Simulation summary

Ba3CoO4 [C2/c] / r2SCAN+U / electron mass (at 24° from [101]) 4.4 m_e / electron mass (along b) 4.8 m_e / electron mass (at 7° from [10−1]) 14 m_e
TmPdZn [No. 189] / DFT-r2SCAN / elastic constant (C11) 142 GPa / elastic constant (C12) 82.0 GPa / elastic constant (C13) 91.2 GPa / elastic constant (C33) 115 GPa / elastic constant (C44) 31.2 GPa
C32H26F10N2O4 [P-1] / r2SCAN+rVV10 shifted to the HSE06 gap / refractive index at long wavelengths 1.68 / electronic permittivity 2.83 / refractive index at 589 nm 1.72 / birefringence at long wavelengths 0.273 / birefringence at 589 nm 0.304 / Abbe number 27
ordered Ta0.5Nb0.5CoAg2 [No. 115] / LAK / density of states within about 0.2 eV of the Fermi level 0.806 states/eV per atom
BaY2O4 (barium yttrium oxide) [No. 63] / vdW-DF / calculated band gap 3.0 eV
SrNiGe2 [Cmcm] / DFT-r2SCAN / interband ε2 (0.5 eV) 47 / interband ε2 (0.75 eV) 31 / interband ε2 (1 eV) 22 / interband ε2 (1.25 eV) 16 / interband ε2 (1.5 eV) 13 / interband ε2 (2 eV) 10
CaIn12Sn6 [No. 148] / DFT-r2SCAN / volume 28 Å³/atom
C16H11BrO [No. 14] / HSE06+D3 / calculated smallest direct gap 2.760 eV / hole mass (harmonic mean over directions) 4.395 m_e
BaW2TeO9 [No. 4] / DFT-r2SCAN / gap slope with pressure -32.9 meV/GPa / calculated gap slope with log volume 2.03 eV / calculated least direct gap slope with log volume 0.27 eV / hydrostatic bulk modulus 61.8 GPa
SrBi2S4 [No. 63] / B1WC / calculated band gap 1.6 eV
Ca2GaMoO6 [No. 14] / r2SCAN+U / energy above hull 26 meV/atom / density 5.01 g/cm³
CaFeO2Br [No. 12] / r2SCAN+U / net magnetic moment 0.0 μB/atom